DFT results

GeSi₇ (P3m1)
functional: LDA
unit cell volume: 160.1 Å³
number of formula units Z: 1

Cd₃SSe₂ (Imm2)
functional: Stillinger-Weber (force field)
unit cell volume: 320.4 Å³
number of formula units Z: 2

TiRu₂O₇ (P2₁/c)
functional: r2SCAN+rVV10
unit cell volume (40 atoms): 427.6 Å³

calcium magnesium oxide (CaMgO₂) (P4/nmm)
functional: r2SCAN
unit cell volume (80 atoms): 940.8 Å³

CuSn₅Sb₄ (I4/mmm)
functional: PBEsol
unit cell volume (20 atoms): 529.7 Å³
volume per atom: 26.48 Å³

Cd₂Hg₂SiGeSe₈ (C2)
functional: HSE06
unit cell volume: 756.9 Å³
number of atoms in the cell: 28
volume per atom: 27.03 Å³

Cd₂ZnTe₃ (Cc)
functional: r2SCAN
unit cell volume: 788.4 Å³
number of atoms in the cell: 24

Heusler Rh2CuSn (Fm-3m)
functional: rev-vdW-DF2
unit cell volume (16 atoms): 244.5 Å³

full-Heusler Co₂VSi
functional: r2SCAN
unit cell volume (Z = 4): 178.2 Å³
volume per atom: 11.14 Å³

MgScCo₃Ni (R3m)
functional: PBEsol
unit cell volume (hexagonal axes, 18 atoms): 231.3 Å³

LaBiHf₂O₇ (P4₃)
functional: r2SCAN
unit cell volume (Z = 4): 630.5 Å³

cubic perovskite PbSnO3 (Pm-3m)
functional: vdW-DF
unit cell volume: 74.34 Å³
number of formula units Z: 1